DFT results

Er2Te5O13 (P-1) by r²SCAN+rVV10 → electrons per atom (filled shells, Er 5d) 1.2, band centre from the valence band top (filled shells, Er 5d) -3.40 eV, electrons per atom (filled shells, Te 5s) 1.4, band centre from the valence band top (filled shells, Te 5s) -8.06 eV, electrons per atom (filled shells, Te 5p) 1.9, band centre from the valence band top (filled shells, Te 5p) -4.29 eV
Tm2NiAs2 (P63/mmc) by r²SCAN → electrons per atom (filled shells, Tm 5d) 2.1, electrons per atom (filled shells, Ni 3d) 9.0, band centre from the Fermi level (filled shells, Ni 3d) -1.78 eV, electrons per atom (filled shells, As 4s) 1.5, band centre from the Fermi level (filled shells, As 4s) -11.42 eV, electrons per atom (filled shells, As 4p) 3.9